Calculated properties

ScSBr (Pmmn) was studied in r2SCAN+rVV10, where its unit-cell volume equals 151.9 Å³, its number of atoms in the cell equals 6 and its volume per atom equals 25.31 Å³. YAgSe2 (P3m1) was studied in DFT (PBEsol), where its cell volume V (Z = 1) equals 101.0 Å³ and its volume per atom equals 25.25 Å³.